DFT results

Task: estimate the BEEF-vdW result for SrAg2SiSTe3 (space group Cm, #8).
Answer: volume of the conventional unit cell (Z = 2) 493.3 Å³

Q: What does MACE-MPA-0 (machine-learned potential) give for Li2AuInCl6 (space group R3, #146)?
A: The volume of the conventional unit cell (hexagonal axes) is 731.3 Å³ and the number of atoms in the cell is 30.

Task: estimate the r2SCAN+D3(BJ) result for Al.
Answer: volume of the conventional unit cell 62.32 Å³ and number of atoms in the cell 4

Q: What does MS2 give for rocksalt SrSe (space group Fm-3m, #225)?
A: The volume of the conventional unit cell is 246.2 Å³ and the number of atoms in the cell is 8.

Task: estimate the r²SCAN result for Mg3NiTi4O12 (space group R-3, #148).
Answer: volume of the conventional unit cell (hexagonal axes) 1220 Å³, number of atoms in the cell 120 and volume per atom 10.17 Å³

Task: estimate the PET-OMat-S (machine-learned potential) result for CdPbSTe (space group R3m, #160).
Answer: volume of the conventional unit cell (hexagonal axes, Z = 3) 332.8 Å³ and volume per atom 27.74 Å³

Q: What does PBEsol give for Cs2LiVO4 (space group Cmc2_1, #36)?
A: The volume of the conventional unit cell (32 atoms) is 591.6 Å³.

Task: estimate the r²SCAN result for BaMgGe (space group F-43m, #216).
Answer: volume of the conventional unit cell (Z = 4) 397.3 Å³ and volume per atom 33.11 Å³

Q: What does r2SCAN+rVV10 give for W2Ti2Ge3Si5 (space group P4mm, #99)?
A: The volume of the conventional unit cell (12 atoms) is 170.8 Å³.

Q: What does rev-vdW-DF2 give for GaBrCl2 (space group C2/m)?
A: The volume of the conventional unit cell is 472.2 Å³ and the number of atoms in the cell is 16.

Task: estimate the r2SCAN+rVV10 result for beta-TeO3.
Answer: volume of the conventional unit cell (hexagonal axes, 24 atoms) 271.0 Å³

Q: What does PBE+D3 give for hexagonal YSi2?
A: The volume of the conventional unit cell (3 atoms) is 55.32 Å³.

Q: What does r²SCAN give for Sc4Au2O (space group I4/mmm)?
A: The volume of the conventional unit cell is 259.0 Å³, the number of atoms in the cell is 14 and the volume per atom is 18.50 Å³.

Q: What does r2SCAN+rVV10 give for half-Heusler CaAuBi?
A: The volume of the conventional unit cell (12 atoms) is 324.0 Å³ and the volume per atom is 27.00 Å³.

Task: estimate the r²SCAN result for Sr2AsF (space group Pmmn).
Answer: volume of the conventional unit cell (8 atoms) 214.1 Å³

Task: estimate the r²SCAN result for WVO4 (space group Pmn2_1, #31).
Answer: volume of the conventional unit cell (Z = 2) 127.5 Å³

Task: estimate the rev-vdW-DF2 result for SiAsS (space group P-1, #2).
Answer: volume of the conventional unit cell (6 atoms) 137.2 Å³ and volume per atom 22.87 Å³

Q: What does PBE+D3(BJ) give for MgZnO2 (space group Pmn2_1, #31)?
A: The volume of the conventional unit cell is 101.2 Å³, the number of formula units Z is 2 and the volume per atom is 12.65 Å³.

Q: What does r²SCAN give for CeCoIrSi2 (space group I-4m2, #119)?
A: The volume of the conventional unit cell is 163.0 Å³, the number of formula units Z is 2 and the volume per atom is 16.30 Å³.

Q: What does PBE give for ZnCdO2 (space group P-4m2, #115)?
A: The volume of the conventional unit cell is 58.25 Å³ and the number of formula units Z is 1.

Q: What does BEEF-vdW give for Cd3ZnSe4 (space group R3m, #160)?
A: The volume of the conventional unit cell (hexagonal axes) is 693.7 Å³ and the number of formula units Z is 3.

Q: What does EAM (force field) give for Fe2Pd5Ni3 (space group C2/m, #12)?
A: The volume of the conventional unit cell is 264.3 Å³ and the number of atoms in the cell is 20.

Task: estimate the HSE06 result for Pb2SnS3 (space group Pmmn, #59).
Answer: volume of the conventional unit cell (12 atoms) 321.0 Å³

Q: What does LDA give for ZrHfN2 (space group R-3m, #166)?
A: The volume of the conventional unit cell (hexagonal axes, 12 atoms) is 136.4 Å³.

Q: What does SG4 give for BiSbO4 (space group I4_1/a, #88)?
A: The volume of the conventional unit cell is 323.3 Å³ and the number of atoms in the cell is 24.

Task: estimate the r²SCAN result for MgZn2O3 (space group P21/c).
Answer: volume of the conventional unit cell (Z = 4) 296.6 Å³ and volume per atom 12.36 Å³

Task: estimate the PBEsol result for Rh3Sb (space group I4/mmm, #139).
Answer: volume of the conventional unit cell (Z = 2) 119.2 Å³

Q: What does r2SCAN+rVV10 give for TlNdTe4 (space group P4/nbm, #125)?
A: The volume of the conventional unit cell (12 atoms) is 407.8 Å³ and the volume per atom is 33.98 Å³.

Q: What does r²SCAN give for SrCu8As4 (space group I4/m, #87)?
A: The volume of the conventional unit cell is 416.5 Å³ and the number of atoms in the cell is 26.

Task: estimate the PBE result for Heusler MnCo2Si.
Answer: volume of the conventional unit cell 178.1 Å³ and number of atoms in the cell 16

Q: What does r2SCAN+rVV10 give for MoTaNbC3 (space group P-3m1, #164)?
A: The volume of the conventional unit cell (12 atoms) is 130.2 Å³.

Q: What does PET-MAD-S 1.6 (machine-learned potential) give for Si3Ge3N8 (space group Pm, #6)?
A: The volume of the conventional unit cell (14 atoms) is 158.3 Å³.